Computed values

* Ir3Ge4 (C2/m), (11-1) surface: r2SCAN meta-GGA adsorption energy of whole H2O in r2SCAN -0.43 eV